Simulation summary

Compound & Symmetry & System & Method & Remark & Result & lab value \\
\hline
Ti$_{4}$NbN$_{4}$ & I4/m & - & DFT-r2SCAN & - & density of states within about 0.4 eV of the Fermi level 0.427 states/eV per atom & - \\
Ag$_{7}$Mg$_{3}$Co$_{7}$Pt$_{3}$Au$_{6}$O$_{26}$ & R3 & - & r2SCAN+U & - & energy of formation -1.03 eV per atom & - \\
WMo$_{2}$Cr (110) & P4mm & slab thickness = 4.3 Å & r2SCAN+rVV10 & - & density of states within about 0.2 eV of the Fermi level 1.128 states/eV per atom & - \\
alpha-zinc diphosphide & - & - & DFT-r2SCAN & - & energy above hull 0.0 meV/atom; cohesive energy 3.08 eV/atom; density 3.59 g/cm³ & density = 3.51 g/cm³ (tetragonal) \\
La$_{2}$BiSb & R$\bar{3}$m & 121Sb Mössbauer spectrum & r2SCAN+rVV10 & - & isomer shift against InSb (Sb) 1.07 mm/s; quadrupole coupling (Sb) 0.12 mm/s; field gradient Vzz (Sb) -0.28 ×10²¹ V/m²; field gradient's asymmetry (Sb) 0.00 & - \\
ScGaAlN$_{3}$ & P3m1 & - & DFT-PBEsol & - & lowest optical phonon at the zone centre (negative if imaginary) 134.8 cm⁻¹; mean electronic relative permittivity 8.001; mean lattice thermal conductivity at 300 K 10.69 W/(m K); lattice thermal conductivity across the c axis at 300 K 11.88 W/(m K); lattice thermal conductivity along the c axis at 300 K 8.290 W/(m K); mean lattice thermal conductivity at 300 K with a single isotope of each element 10.72 W/(m K) & - \\
TcAl$_{6}$ (001) & Cmcm & terminated by half a layer of Al over Al & DFT-r2SCAN & - & work function 3.97 eV & - \\
Bi6CoO8(SO4)2 & C2 & - & r2SCAN+U & - & electrons per atom (filled shells, S 3p) 1.2; band centre from the valence band top (filled shells, S 3p) -7.31 eV; electrons per atom (filled shells, O 2p) 5.0; band centre from the valence band top (filled shells, O 2p) -3.47 eV & - \\
SrCaF4 & I41/amd & at 300 K & DFT-r2SCAN & - & lattice thermal conductivity within one 100 nm grain (a) 3.6 W/(m K); lattice thermal conductivity within one 100 nm grain (b) 3.6 W/(m K); lattice thermal conductivity within one 100 nm grain (c) 3.8 W/(m K) & - \\
Li(NH3)BH4 & Pnma & H vacancy, site 4c at 0.26 0.25 0.95 & r2SCAN+rVV10 with HSE06 band edges & - & transition level above valence band (+1/0) 4.48 eV; transition level below conduction band (+1/0) 2.90 eV; transition level above valence band (0/-1) 5.80 eV; transition level below conduction band (0/-1) 1.58 eV & - \\
Sn2Nb2O7 & C2/m & (11-1) surface, ending in 2 O over SnNb & DFT-r2SCAN & - & calculated gap at face 1.80 eV & - \\
LiGeTe2 & P-1 & - & r2SCAN+rVV10 shifted to the HSE06 gap & - & refractive index at long wavelengths 2.99; electronic permittivity 8.94; refractive index at 589 nm 3.44; birefringence at long wavelengths 0.336; birefringence at 589 nm 0.661; onset of direct absorption at 1 per μm 1.43 eV & - \\
K3Tl5Br8 & R-3m & - & r2SCAN+rVV10 & without LO-TO splitting & top optical phonon 136 cm⁻¹ & - \\
C$_{2}$N$_{4}$O$_{4}$Te$_{3}$ & C2/c & - & HSE06+D3 & - & lattice constant a 14.35 Å; lattice constant b 9.139 Å; lattice constant c 9.204 Å; density 3.566 g/cm³; mean distance to the nearest neighbour 1.506 Å; β of the conventional cell 125.6 ° & - \\
Ca$_{3}$Co$_{4}$As$_{4}$ & I$\bar{4}$3m & - & DFT-r2SCAN & - & field gradient Vzz (Ca) -5.81 ×10²¹ V/m²; field gradient's asymmetry (Ca) 0.00; quadrupole coupling size (Ca) 5.73 MHz; highest NQR line (Ca) 1.23 MHz; field gradient Vzz (Co) 0.52 ×10²¹ V/m²; field gradient's asymmetry (Co) 0.00 & - \\
HgCd$_{2}$Te$_{2}$Se & Cmc2$_{1}$ & electrons & HSE06 + SOC & - & highest power factor over relaxation time (300 K) 1.0 ×10¹⁰ W/(m K² s); highest power factor over relaxation time (600 K) 2.8 ×10¹⁰ W/(m K² s); highest power factor over relaxation time (900 K) 5.1 ×10¹⁰ W/(m K² s) & - \\